Simulation summary

According to r²SCAN, LiCuIn2S4 in I-4 has an effective mass of holes in the a–b plane of 1.4 m₀ and a hole effective mass along the c axis of 1.8 m₀. At the r²SCAN level, YScC3N6 in P2_1/m (2 + 2 superlattice) shows a directionally averaged hole effective mass (harmonic mean) of 1.567 m₀ and a median photon energy of the optical transitions of 6.674 eV. At the HSE06 level, CoPtO4 in P2_1/c shows a calculated energy gap for one spin direction of 2.14 eV. According to r²SCAN, AgZn(SO4)2 in C2/m has a sulfur electric field gradient (Vzz) of -0.30 ×10²¹ V/m², an EFG asymmetry (S) of 0.12, a magnitude of CQ(S) of 0.501 MHz and a highest pure quadrupole resonance frequency of sulfur of 0.251 MHz. At the r²SCAN level, K2AgPdF6 in Fm-3m shows a magnetization M of 0.10 μB per atom. At the r2SCAN+U level, Cu2CoMn3(PO4)6 in P1 shows a mean Cu Bader volume of 10.4 Å3, a mean Co Bader volume of 7.5 Å3, a mean Mn Bader volume of 6.9 Å3, a mean P Bader volume of 2.8 Å3 and a mean O Bader volume of 14.6 Å3. At the r2SCAN+rVV10 level, C14H8ClCuN5O4 in Cc shows a mean atomic volume of 10.7 A^3/atom. According to r2SCAN+rVV10, BaCuAsS4 in I-4 has an elastic stiffness C11 of 60.1 GPa, an elastic stiffness C12 of 19.9 GPa, an elastic stiffness C13 of 27.5 GPa, an elastic stiffness C33 of 34.8 GPa, an elastic stiffness C44 of 13.0 GPa and an elastic stiffness C66 of 17.1 GPa.